DFT results

Calculations on Cu3NbTe2Se2 in Cmm2 with r2SCAN+rVV10 yield a 11 component of the elastic stiffness tensor in Voigt notation of 88.5 GPa, a 12 component of the elastic stiffness tensor in Voigt notation of 24.3 GPa, a 13 component of the elastic stiffness tensor in Voigt notation of 21.4 GPa, a 22 component of the elastic stiffness tensor in Voigt notation of 68.8 GPa, a 23 component of the elastic stiffness tensor in Voigt notation of 19.5 GPa and a 33 component of the elastic stiffness tensor in Voigt notation of 77.9 GPa.
Calculations on LiC2HO4·H2O in P1 with r2SCAN yield a 44 component of the elastic stiffness tensor in Voigt notation of 25.6 GPa, a 55 component of the elastic stiffness tensor in Voigt notation of 11.5 GPa, a 66 component of the elastic stiffness tensor in Voigt notation of 22.5 GPa, a 14 component of the elastic stiffness tensor in Voigt notation of 0.3 GPa, a 15 component of the elastic stiffness tensor in Voigt notation of 1.3 GPa and a 16 component of the elastic stiffness tensor in Voigt notation of -10.8 GPa.
Calculations on Mg16GaAl12 in Cm with r2SCAN yield a 11 component of the elastic stiffness tensor in Voigt notation of 103 GPa, a 12 component of the elastic stiffness tensor in Voigt notation of 29.5 GPa, a 13 component of the elastic stiffness tensor in Voigt notation of 30.9 GPa, a 22 component of the elastic stiffness tensor in Voigt notation of 88.8 GPa, a 23 component of the elastic stiffness tensor in Voigt notation of 48.6 GPa and a 33 component of the elastic stiffness tensor in Voigt notation of 81.4 GPa.
Calculations on CaAu6Ga in P4/mmm with r2SCAN (remark: elastically unstable) yield a 11 component of the elastic stiffness tensor in Voigt notation of 104 GPa, a 12 component of the elastic stiffness tensor in Voigt notation of 109 GPa, a 13 component of the elastic stiffness tensor in Voigt notation of 92.6 GPa, a 33 component of the elastic stiffness tensor in Voigt notation of 136 GPa, a 44 component of the elastic stiffness tensor in Voigt notation of 31.7 GPa and a 66 component of the elastic stiffness tensor in Voigt notation of 32.3 GPa.
With r2SCAN, we obtain for Y4(Te4O10)(SO4)4 in P-1 a 11 component of the elastic stiffness tensor in Voigt notation of 60.3 GPa, a 12 component of the elastic stiffness tensor in Voigt notation of 33.3 GPa, a 13 component of the elastic stiffness tensor in Voigt notation of -9.2 GPa, a 22 component of the elastic stiffness tensor in Voigt notation of 66.4 GPa, a 23 component of the elastic stiffness tensor in Voigt notation of 2.2 GPa and a 33 component of the elastic stiffness tensor in Voigt notation of 75.8 GPa.
Calculations on Ba2Ag5Zn3 in P-4m2 with r2SCAN yield a 11 component of the elastic stiffness tensor in Voigt notation of 81.0 GPa, a 12 component of the elastic stiffness tensor in Voigt notation of 24.1 GPa, a 13 component of the elastic stiffness tensor in Voigt notation of 46.7 GPa, a 33 component of the elastic stiffness tensor in Voigt notation of 71.4 GPa, a 44 component of the elastic stiffness tensor in Voigt notation of 17.6 GPa and a 66 component of the elastic stiffness tensor in Voigt notation of 5.8 GPa.
With r2SCAN+rVV10, we obtain for TiSiTe6 in C2/m a 46 component of the elastic stiffness tensor in Voigt notation of -3.7 GPa.
Calculations on Sr2CuZnGa2 in Ibam with r2SCAN yield a 11 component of the elastic stiffness tensor in Voigt notation of 74.2 GPa, a 12 component of the elastic stiffness tensor in Voigt notation of 27.7 GPa, a 13 component of the elastic stiffness tensor in Voigt notation of 30.6 GPa, a 22 component of the elastic stiffness tensor in Voigt notation of 53.2 GPa, a 23 component of the elastic stiffness tensor in Voigt notation of 27.3 GPa and a 33 component of the elastic stiffness tensor in Voigt notation of 77.0 GPa.
Calculations on SrNi2Ga2 in Fddd with r2SCAN yield a 11 component of the elastic stiffness tensor in Voigt notation of 82.1 GPa, a 12 component of the elastic stiffness tensor in Voigt notation of 43.6 GPa, a 13 component of the elastic stiffness tensor in Voigt notation of 64.7 GPa, a 22 component of the elastic stiffness tensor in Voigt notation of 132 GPa, a 23 component of the elastic stiffness tensor in Voigt notation of 79.7 GPa and a 33 component of the elastic stiffness tensor in Voigt notation of 117 GPa.
With r2SCAN+U, we obtain for CaLaFeTaO6 in Pc a 46 component of the elastic stiffness tensor in Voigt notation of 3.4 GPa.
With r2SCAN, we obtain for Ba8Pt3Ag2 in C2/m a 44 component of the elastic stiffness tensor in Voigt notation of 9.5 GPa, a 55 component of the elastic stiffness tensor in Voigt notation of 10.6 GPa, a 66 component of the elastic stiffness tensor in Voigt notation of 6.4 GPa, a 15 component of the elastic stiffness tensor in Voigt notation of 0.4 GPa, a 25 component of the elastic stiffness tensor in Voigt notation of 0.9 GPa and a 35 component of the elastic stiffness tensor in Voigt notation of -1.4 GPa.
With r2SCAN, we obtain for chromium monoarsenide (CrAs) in P6_3/mmc a 11 component of the elastic stiffness tensor in Voigt notation of 183 GPa, a 12 component of the elastic stiffness tensor in Voigt notation of 69.6 GPa, a 13 component of the elastic stiffness tensor in Voigt notation of 69.8 GPa, a 33 component of the elastic stiffness tensor in Voigt notation of 148 GPa and a 44 component of the elastic stiffness tensor in Voigt notation of 98.8 GPa.
Calculations on C4H2N5NaO in P2_1/c with r2SCAN+rVV10 yield a 11 component of the elastic stiffness tensor in Voigt notation of 22.6 GPa, a 12 component of the elastic stiffness tensor in Voigt notation of 12.9 GPa, a 13 component of the elastic stiffness tensor in Voigt notation of 10.3 GPa, a 22 component of the elastic stiffness tensor in Voigt notation of 32.3 GPa, a 23 component of the elastic stiffness tensor in Voigt notation of 12.8 GPa and a 33 component of the elastic stiffness tensor in Voigt notation of 67.8 GPa.
With r2SCAN, we obtain for Sr2RuZn6 in P-3m1 a 11 component of the elastic stiffness tensor in Voigt notation of 71.1 GPa, a 12 component of the elastic stiffness tensor in Voigt notation of 22.2 GPa, a 13 component of the elastic stiffness tensor in Voigt notation of 44.9 GPa, a 33 component of the elastic stiffness tensor in Voigt notation of 88.6 GPa and a 44 component of the elastic stiffness tensor in Voigt notation of 21.6 GPa.
With r2SCAN+rVV10, we obtain for Ta2Se3 in C2/m a 44 component of the elastic stiffness tensor in Voigt notation of 67.9 GPa, a 55 component of the elastic stiffness tensor in Voigt notation of 6.7 GPa and a 66 component of the elastic stiffness tensor in Voigt notation of 12.3 GPa.
Calculations on ordered ZnGe0.5Si0.5As2 in I-4 with r2SCAN yield a 16 component of the elastic stiffness tensor in Voigt notation of 0.4 GPa.
Calculations on silver metaborate (AgBO2) in C2/c with r2SCAN+rVV10 yield a 46 component of the elastic stiffness tensor in Voigt notation of 2.9 GPa.
Calculations on Sr9Cu2Zn4O14 in C2/m with r2SCAN yield a 46 component of the elastic stiffness tensor in Voigt notation of -0.1 GPa.
With r2SCAN, we obtain for Mg4RhIrSn2 in P-6m2 a 11 component of the elastic stiffness tensor in Voigt notation of 193 GPa, a 12 component of the elastic stiffness tensor in Voigt notation of 109 GPa, a 13 component of the elastic stiffness tensor in Voigt notation of 42.4 GPa, a 33 component of the elastic stiffness tensor in Voigt notation of 134 GPa and a 44 component of the elastic stiffness tensor in Voigt notation of 42.8 GPa.
With r2SCAN+rVV10 and r2SCAN, we obtain for Ag2MgSiTe4 in I-42m a 11 component of the elastic stiffness tensor in Voigt notation of 58.6 GPa, a 12 component of the elastic stiffness tensor in Voigt notation of 41.8 GPa, a 13 component of the elastic stiffness tensor in Voigt notation of 40.2 GPa, a 33 component of the elastic stiffness tensor in Voigt notation of 57.0 GPa, a 44 component of the elastic stiffness tensor in Voigt notation of 17.8 GPa and a 66 component of the elastic stiffness tensor in Voigt notation of 18.8 GPa.
With r2SCAN, we obtain for V2SiC in P63/mmc a 11 component of the elastic stiffness tensor in Voigt notation of 339 GPa, a 12 component of the elastic stiffness tensor in Voigt notation of 127 GPa, a 13 component of the elastic stiffness tensor in Voigt notation of 173 GPa, a 33 component of the elastic stiffness tensor in Voigt notation of 368 GPa and a 44 component of the elastic stiffness tensor in Voigt notation of 205 GPa.
Calculations on CaMgMnF6 in P-31c with r2SCAN+U yield a 11 component of the elastic stiffness tensor in Voigt notation of 151 GPa, a 12 component of the elastic stiffness tensor in Voigt notation of 74.8 GPa, a 13 component of the elastic stiffness tensor in Voigt notation of 65.0 GPa, a 33 component of the elastic stiffness tensor in Voigt notation of 83.7 GPa, a 44 component of the elastic stiffness tensor in Voigt notation of 48.1 GPa and a 15 component of the elastic stiffness tensor in Voigt notation of -1.6 GPa.
With r2SCAN+rVV10, we obtain for strontium dithionate (SrS2O6) in R3 a 15 component of the elastic stiffness tensor in Voigt notation of 0.8 GPa.
With r2SCAN, we obtain for β-lithium orthophosphate in Pmn2_1 a 44 component of the elastic stiffness tensor in Voigt notation of 40.4 GPa, a 55 component of the elastic stiffness tensor in Voigt notation of 51.2 GPa and a 66 component of the elastic stiffness tensor in Voigt notation of 45.5 GPa.